First-principles data

DFT-r2SCAN gives cubic Ni3Sb4U3 (I-43d, No. 220) an energy above hull of 0.0 meV/atom, a cohesive energy of 4.70 eV/atom, a density of 10.9 g/cm³ and a formation energy with spin-orbit coupling of -0.655 eV/atom. DFT-HSE06 gives interstitial N in amorphous AlN (mean over sites) (remark: this method missed its lab check in oxides; a learned potential made the glass) a vertical level above valence band (charge +1 to 0) of 2.31 eV, a vertical level below conduction band (charge +1 to 0) of 1.25 eV, a vertical level above valence band (charge 0 to -1) of 3.04 eV, a vertical level below conduction band (charge 0 to -1) of 0.50 eV, a vertical level above valence band (charge -3 to -2) of 1.26 eV and a vertical level below conduction band (charge -3 to -2) of 2.28 eV. PBEsol+D3 predicts that La4SeS3O4 (Cm) (at 2 GPa) (remark: doubtful) has a hole mass (harmonic mean over directions) of 0.853 m_e. OFR2 predicts that hexagonal Al6Ge2Rh (P-62m, No. 189) has a formation energy of -0.25 eV/atom. DFT-r2SCAN gives Fe2Ni8Si (C2/m) a states at the Fermi level per eV per atom of its element (Fe 3d) of 0.63, a states at the Fermi level per eV per atom of its element (Ni 3d) of 0.64 and a states at the Fermi level per eV per atom of its element (Si 3p) of 0.26. DFT-r2SCAN gives monoclinic CFe2Pr2Si2 (C2/m, No. 12) a nearest neighbours (Fe–C) of 1.81 Å, a nearest neighbours (Fe–Si) of 2.32 Å and a nearest neighbours (Pr–C) of 2.70 Å. r2SCAN+rVV10 gives monoclinic NiP2Se7 (C2/m, No. 12) a volume of 24.8 Å³/atom. DFT-r2SCAN predicts that ZnAuF5 (P-1) has a hole mass (at 4° from a) of 0.98 m_e, a hole mass (at 15° from [111]) of 4.5 m_e and a hole mass (at 6° from [01−1]) of 11 m_e. DFT-r2SCAN gives monoclinic Dy5S7 (C2/m, No. 12) an electrons per atom (filled shells, Dy 5d) of 1.9, an electrons per atom (filled shells, S 3p) of 4.7 and a band centre from the Fermi level (filled shells, S 3p) of -4.44 eV. DFT-r2SCAN gives tetragonal HMn2Ti2 (P4/mmm, No. 123) a density of 5.43 g/cm³, a cohesive energy of 3.83 eV/atom and a states at Fermi level of 0.52 per eV per atom. PBEsol+DMFT at 600 K gives Fe2SiO4 (Pnma) a magnetic ions' share of the states at the poorer edge of the gap by DMFT, taken as 0 if there is no gap or a wide band sets it of 0.00 %. r2SCAN+rVV10 predicts that monoclinic AuSbTe (C2/m, No. 12) has a density of 9.56 g/cm³, an energy above competing phases of 21 meV/atom, a cohesive energy of 3.13 eV/atom and a states at Fermi level of 0.30 per eV per atom.